DFT results

Pt₂ScSi₂ in I4/mmm, no. 139, lattice fixed to that of ScNi₂Si₂ by HSE06 => lowest optical phonon at the zone centre (negative if imaginary) 73.34 cm⁻¹